First-principles data

Formula	Symmetry	System	Method	Calculated E_gap [eV]	measured
rhombohedral Li2InAsI6	R-3, #148	-	HSE06	2.08	-
monoclinic Zr2Ta2CN	P2/m, #10	-	HSEsol	0.00	-
cubic cadmium iridium selenide CdIr2Se4	Fd-3m, #227	-	HSE06	1.63	-
Th2RuBr2	R-3m	-	r2SCAN+rVV10	0.00	-
TixV1−xO2 (x = 0.75)	Pbca, #61	random substitutional alloy	HSE06	2.57	-
monoclinic gold cadmium iodide AuCdI3	C2/m, #12	-	rVV10	0.80	-
monoclinic vanadium tungsten oxide V2WO8	Cm, #8	-	HSE06	2.68	-
rhombohedral molybdenum mononitride (MoN)	R3m, #160	in the TiN lattice	optB88-vdW	0.00	unstrained MoN (phase not stated): band gap 0 eV (a metal, no gap)
orthorhombic strontium manganese nitride SrMn2N3	Cmcm, #63	in the BaMn2N3 lattice	PBEsol+DMFT	0.00	-
orthorhombic Ga5P2As2Sb	Imm2, #44	-	HSE06	1.22	-
Sc2TeSe	P-6m2	-	HSE06	0.00	-
rhombohedral cadmium molybdenum fluoride CdMoF6	R-3, #148	in the ZnMoF6 lattice	r2SCAN	0.00	-